Computed values

1. Ho3Cu4Ge4 in Immm: r2SCAN, harmonic upper-to-lower edge frequency ratio of the lowest phonon band gap (r2SCAN, 1 if no gap) 1, r2SCAN ZPE 26.9 meV/atom, lattice vibrational entropy (r2SCAN, T = 298 K) 400 J/(mol K)
2. cadmium zinc telluride (Cd<sub>4</sub>ZnTe<sub>5</sub>) in I-4: r2SCAN+rVV10, harmonic upper-to-lower edge frequency ratio of the lowest phonon band gap (r2SCAN, 1 if no gap) 1.08, r2SCAN ZPE 19.8 meV/atom, lattice vibrational entropy (r2SCAN, T = 298 K) 462 J/(mol K)
3. sodium barium thorium fluoride (Na<sub>3</sub>Ba<sub>2</sub>Th<sub>3</sub>F<sub>18</sub>) in Im-3m: r2SCAN+rVV10, harmonic upper-to-lower edge frequency ratio of the lowest phonon band gap (r2SCAN, 1 if no gap) 1, r2SCAN ZPE 40.4 meV/atom, lattice vibrational entropy (r2SCAN, T = 298 K) 762 J/(mol K)
4. magnesium zinc oxide (MgZn<sub>4</sub>O<sub>5</sub>) in C2/m, element: O: r2SCAN, harmonic upper-to-lower edge frequency ratio of the lowest phonon band gap (r2SCAN, 1 if no gap) 1, r2SCAN ZPE 54.9 meV/atom, lattice vibrational entropy (r2SCAN, T = 298 K) 214 J/(mol K), average vibrational frequency of O (r2SCAN) 383 1/cm, average force constant of the O atoms from the r2SCAN meta-GGA 149 N/m, 1D u<sub>rms</sub>(O) at 0 K (r2SCAN) 0.0555 angstrom
5. α-Bi<sub>2</sub>O<sub>2</sub>(SeO<sub>3</sub>): r2SCAN+rVV10, harmonic upper-to-lower edge frequency ratio of the lowest phonon band gap (r2SCAN, 1 if no gap) 1.05, r2SCAN ZPE 54.6 meV/atom, lattice vibrational entropy (r2SCAN, T = 298 K) 221.6 J/(mol K) [experiment: standard entropy = 240 J/(mol K) (polycrystal, 298.15 K, decomposition equilibrium)]
6. potassium silver selenide (KAgSe) in Cmcm, element: Ag: r2SCAN+rVV10, harmonic upper-to-lower edge frequency ratio of the lowest phonon band gap (r2SCAN, 1 if no gap) 1.18, r2SCAN ZPE 20.3 meV/atom, lattice vibrational entropy (r2SCAN, T = 298 K) 137.4 J/(mol K), average vibrational frequency of Ag (r2SCAN) 88 1/cm, vdW-corrected r2SCAN mean force constant ⟨k⟩ of Ag atoms 84 N/m, 1D u<sub>rms</sub>(Ag) at 0 K (r2SCAN) 0.0534 angstrom
7. SrH(OH) in P4/nmm: r2SCAN, harmonic upper-to-lower edge frequency ratio of the lowest phonon band gap (r2SCAN, 1 if no gap) 1.13, r2SCAN ZPE 133.4 meV/atom, lattice vibrational entropy (r2SCAN, T = 298 K) 69.2 J/(mol K)
8. Zn<sub>2</sub>AlO<sub>2</sub>N in Cc: r2SCAN, harmonic upper-to-lower edge frequency ratio of the lowest phonon band gap (r2SCAN, 1 if no gap) 1.09, r2SCAN ZPE 73.0 meV/atom, lattice vibrational entropy (r2SCAN, T = 298 K) 106.8 J/(mol K)
9. LiCa<sub>3</sub>AlAs<sub>2</sub>S<sub>2</sub> in R3m: r2SCAN+rVV10, harmonic upper-to-lower edge frequency ratio of the lowest phonon band gap (r2SCAN, 1 if no gap) 1.04, r2SCAN ZPE 40.4 meV/atom, lattice vibrational entropy (r2SCAN, T = 298 K) 248.4 J/(mol K)
10. ScMgGa2 in P4/mmm: r2SCAN, harmonic upper-to-lower edge frequency ratio of the lowest phonon band gap (r2SCAN, 1 if no gap) 1, r2SCAN ZPE 29.7 meV/atom, lattice vibrational entropy (r2SCAN, T = 298 K) 140.0 J/(mol K), volumetric heat capacity at 298 K in the harmonic approximation (r2SCAN) 2.126 MJ/(m³·K)
11. NaBaAlWO6 in P4/nmm: r2SCAN, harmonic upper-to-lower edge frequency ratio of the lowest phonon band gap (r2SCAN, 1 if no gap) 1.05, r2SCAN ZPE 65.9 meV/atom, lattice vibrational entropy (r2SCAN, T = 298 K) 197 J/(mol K)
12. lithium tantalum silicide (LiTa<sub>11</sub>Si<sub>24</sub>) in C2, element: Li: r2SCAN, harmonic upper-to-lower edge frequency ratio of the lowest phonon band gap (r2SCAN, 1 if no gap) 1.06, r2SCAN ZPE 48.2 meV/atom, lattice vibrational entropy (r2SCAN, T = 298 K) 835 J/(mol K), average vibrational frequency of Li (r2SCAN) 380 1/cm, average force constant of the Li atoms from the r2SCAN meta-GGA 62 N/m, 1D u<sub>rms</sub>(Li) at 0 K (r2SCAN) 0.0833 angstrom
13. Sr-Sc-Pt compound SrScPt in P4/nmm: r2SCAN+rVV10, harmonic upper-to-lower edge frequency ratio of the lowest phonon band gap (r2SCAN, 1 if no gap) 1.08, r2SCAN ZPE 22.7 meV/atom, lattice vibrational entropy (r2SCAN, T = 298 K) 130.2 J/(mol K)
14. NaHf2Ta4Bi2 in I4/mmm: r2SCAN, harmonic upper-to-lower edge frequency ratio of the lowest phonon band gap (r2SCAN, 1 if no gap) 1, r2SCAN ZPE 19.5 meV/atom, lattice vibrational entropy (r2SCAN, T = 298 K) 396.0 J/(mol K)
15. Cd2Ta2O7 in Fd-3m: r2SCAN, harmonic upper-to-lower edge frequency ratio of the lowest phonon band gap (r2SCAN, 1 if no gap) 1.02, r2SCAN ZPE 58.7 meV/atom, lattice vibrational entropy (r2SCAN, T = 298 K) 274 J/(mol K)
16. Li<sub>3</sub>MgNiO<sub>2</sub>F<sub>3</sub> in I4mm: harmonic phonons (r2SCAN, with PBEsol+U's Born charges) upper-to-lower edge frequency ratio of the lowest phonon band gap (r2SCAN, 1 if no gap) 1, r2SCAN ZPE 62.9 meV/atom, lattice vibrational entropy (r2SCAN, T = 298 K) 174 J/(mol K), harmonic heat capacity at 298 K by r2SCAN 198 J/(mol K), volumetric heat capacity at 298 K in the harmonic approximation (r2SCAN) 3.83 MJ/(m³·K)